First-principles data

| formula | space group | system | theory | remark | result |
|---|---|---|---|---|---|
| Al$_{2}$GeS | I$\bar{4}$2d, tetragonal | at a pressure of 6 GPa | mBJ | - | directionally averaged hole effective mass (harmonic mean) 0.610 m0; 50th-percentile optical transition energy 4.561 eV |
| Cu2V2O7 | Fdd2 | - | r2SCAN | - | c$_{v}$ at 298 K 0.595 J g⁻¹ K⁻¹ |
| Th3Sb4 | I-43d | - | r²SCAN+rVV10 | - | average volume of thorium atoms by Bader partitioning 24.3 Å3; average volume of antimony atoms by Bader partitioning 34.1 Å3 |
| CaCu$_{2}$In$_{3}$ | Cmcm, orthorhombic | - | r2SCAN | - | shear modulus of elasticity 24.4 GPa; modulus of elasticity 64.2 GPa; Poisson ratio (ν) 0.31; mass per unit volume 6.64 g/cc; bulk modulus 50.8 GPa; elastic anisotropy (universal index) 1.8 |
| CsCdCrCl$_{6}$ | P312, trigonal | - | r²SCAN+U+rVV10 | - | electron density-of-states effective mass 16 m0; electron effective density of states (Nc) at room temperature 1.5e+21 per cm³; separation between the lowest conduction band and the next one of the same spin 0.00 eV; hole effective mass m$_{h}$* 17 m0; density of states effective mass of holes 15 m0; effective DOS N$_{v}$ (T = 300 K) 1.5e+21 per cm³ |
| MgSn(PO$_{4}$)$_{2}$ | C2/m, monoclinic | valence-band holes | HSE06+SOC | - | maximum PF/τ at room temperature 15 ×10¹⁰ W/(m K² s); maximum PF/τ at 600 K 24 ×10¹⁰ W/(m K² s); maximum PF/τ at 900 K 29 ×10¹⁰ W/(m K² s) |
| spinel CuCr$_{2}$S$_{4}$ | - | Li$_\text{Cu}$ defect, site fraction 1/4 | MACE-MPA-0 (machine-learned potential) | - | energy of substitution -1.2 eV |
| Na$_{4}$NiI$_{6}$F | Cm, monoclinic | - | HSE06 | - | calculated E$_{g}$ (direct) 1.06 eV |
| La$_{6}$As$_{2}$PS$_{3}$ | C2/m, monoclinic | - | r²SCAN+rVV10 | - | average volume per atom 27 Å^3/atom |
| MoGeSi | I4mm, tetragonal | - | r2SCAN | - | calculated E$_{g}$ 0.0 eV |
| NaY$_{3}$SiS$_{7}$ | P6$_{3}$, hexagonal | - | r²SCAN shifted to the HSE06 gap | - | refractive index extrapolated to infinite wavelength 2.47; high-frequency relative permittivity 6.08; RI at 589 nm 2.59; long-wavelength Δn 0.021; birefringence (λ = 589 nm) 0.022; Abbe's number 16 |
| CsNbO2F2 | Pc | - | an optimally tuned hybrid (PBE-based) | - | tuned short-range exact-exchange admixture 23.1 %; spatial spread of the Wannier orbital on which the hybrid functional is tuned 1.16 Å² |
| barium sulfide (100)/barium oxide (100) | - | - | r²SCAN+rVV10 | - | work of separation per unit area 0.393 J/m²; d$_{min}$ (film–substrate) 2.63 Å; interface dipole potential step ΔV 0.630 eV |
| Sr$_{2}$PtSi$_{2}$ | C2/m, monoclinic | - | r2SCAN | - | reflectance dip wavelength 630 nm; reflectivity at the dip 37 % |
| Ti$_{2}$Pd/c-BN(110) | - | - | r²SCAN with HSE06 band edges | this method failed its lab check | n-SBH 3.20 eV; p-SBH 2.59 eV |
| CaPd5C3 | P-3 | - | r2SCAN | the magnetic order is undecided | total magnetic moment per atom 0.0 μ_B/atom |